Computed values

r2SCAN run on CaAg in Pm-3m, no. 221 finished: nearest neighbours (Ca–Ag) = 3.19 Å
r2SCAN run on Ti3FeNi2 in Cmmm, no. 65 finished: nearest neighbours (Ti–Fe) = 2.55 Å, nearest neighbours (Ti–Ni) = 2.57 Å
r2SCAN run on CrSnSe3 in R-3 finished: nearest neighbours (Cr–Se) = 2.53 Å, nearest neighbours (Sn–Se) = 2.76 Å
r2SCAN+rVV10 run on C13H9N3O6S4 in P-1 finished: nearest neighbours (C–H) = 1.08 Å, nearest neighbours (O–N) = 1.22 Å, nearest neighbours (C–C) = 1.34 Å, nearest neighbours (C–S) = 1.73 Å
r2SCAN run on TmHfF7 in P21, no. 4 finished: nearest neighbours (Hf–F) = 1.99 Å, nearest neighbours (Tm–F) = 2.13 Å
r2SCAN+rVV10 run on C44H30N4 in P-1, no. 2 finished: nearest neighbours (H–N) = 1.01 Å, nearest neighbours (C–H) = 1.08 Å, nearest neighbours (C–C) = 1.35 Å, nearest neighbours (C–N) = 1.36 Å
r2SCAN+rVV10 run on C24H20BrNO3 in P1, no. 1 finished: nearest neighbours (C–H) = 1.08 Å, nearest neighbours (C–O) = 1.21 Å, nearest neighbours (C–N) = 1.36 Å, nearest neighbours (C–C) = 1.39 Å, nearest neighbours (C–Br) = 1.90 Å
r2SCAN+rVV10 run on Cs2Ag2PaSe4 in C2/m, no. 12 finished: nearest neighbours (Ag–Se) = 2.66 Å, nearest neighbours (Pa–Se) = 2.87 Å, nearest neighbours (Cs–Se) = 3.58 Å
r2SCAN run on Zr3IrGa3 in Cmcm, no. 63 finished: nearest neighbours (Ga–Ga) = 2.46 Å, nearest neighbours (Ir–Ga) = 2.50 Å, nearest neighbours (Zr–Ga) = 2.74 Å
r2SCAN run on Ni2RhGe in Fmmm, no. 69 finished: nearest neighbours (Ni–Ge) = 2.41 Å, nearest neighbours (Rh–Ge) = 2.48 Å, nearest neighbours (Ni–Ni) = 2.53 Å
r2SCAN run on K3Eu(PO4)2 in P21/m, no. 11 finished: nearest neighbours (P–O) = 1.52 Å, nearest neighbours (Eu–O) = 2.31 Å, nearest neighbours (K–O) = 2.61 Å
r2SCAN run on Sr5(O2)(PO4)3 in P63/m, no. 176 finished: nearest neighbours (O–O) = 1.32 Å, nearest neighbours (P–O) = 1.54 Å, nearest neighbours (Sr–O) = 2.47 Å
r2SCAN+rVV10 run on NiBi3Te in P21/m, no. 11 finished: nearest neighbours (Ni–Ni) = 2.66 Å, nearest neighbours (Ni–Bi) = 2.70 Å, nearest neighbours (Bi–Te) = 3.09 Å
r2SCAN run on SrAl in Cmcm, no. 63 finished: nearest neighbours (Al–Al) = 2.65 Å, nearest neighbours (Sr–Al) = 3.44 Å
r2SCAN+U+rVV10 run on Cs2MnBr4Cl2 in I4/mmm, no. 139 finished: nearest neighbours (Mn–Cl) = 2.30 Å, nearest neighbours (Mn–Br) = 2.49 Å, nearest neighbours (Cs–Cl) = 3.67 Å
r2SCAN run on Hf3ZrN in Pm-3m finished: nearest neighbours (Hf–N) = 2.25 Å, nearest neighbours (Hf–Zr) = 3.19 Å